Simulation summary

r²SCAN run on Mg2Zr2Rh3 (space group R-3m, #166) finished: interband imaginary permittivity ε″ at 0.5 eV = 57, interband imaginary permittivity ε″ at 0.75 eV = 47, interband imaginary permittivity ε″ at 1 eV = 29, interband imaginary permittivity ε″ at 1.25 eV = 21, interband imaginary permittivity ε″ at 1.5 eV = 18, interband imaginary permittivity ε″ at 2 eV = 19
HSE run on LaCuCdAs2 (space group P3m1, #156) (remark: without LO-TO splitting) finished: highest-frequency Γ mode without LO–TO splitting = 192 cm-1
HSEsol run on rock-salt lithium hydride finished: total (electronic + ionic) dielectric constant = 13.3; vs measured: static permittivity 12.9 (table mostly at 300 K)
r²SCAN run on La2Rh5Cu2Sb (space group P4/mbm, #127) finished: 400–700 nm absorption cross section per volume of a sphere in water in the small-particle limit = 14 μm²/μm³, 700–1350 nm absorption cross section per volume of a sphere in water in the small-particle limit = 5.3 μm²/μm³
HSE06 with spin–orbit coupling run on bismuth oxysulfide (space group P-3m1, #164), conduction-band electrons finished: thermoelectric power at 300 K and a carrier density of 1e+18 cm⁻³ = -412 μV/K, thermoelectric power at 300 K and a carrier density of 1e+19 cm⁻³ = -227 μV/K, thermoelectric power at 300 K and a carrier density of 1e+20 cm⁻³ = -142 μV/K, thermoelectric power at 300 K and a carrier density of 1e+21 cm⁻³ = -66 μV/K
HISS run on (100)-oriented YAu2Ga2 surface (space group P4/nmm, #129), thickness t = 10.6 Å finished: calculated band gap E_g = 0.00 eV
r²SCAN run on SrRuO5 (space group P21/c) finished: maximum local magnetic moment = 0.81 μB, J_s = 0.22 T
r²SCAN run on Hf3Mn2Si4 (space group C2/m, #12) finished: intraband plasma frequency = 1.78 eV, RMS Fermi velocity = 1.96 ×10⁵ m/s, product of electrical resistivity ρ and carrier mean free path λ = 33.7 ×10⁻¹⁶ Ω m², lowest plasma frequency ω_p = 1.63 eV, largest principal value of ω_p = 1.94 eV, resistivity × MFP along the best axis = 28.8 ×10⁻¹⁶ Ω m²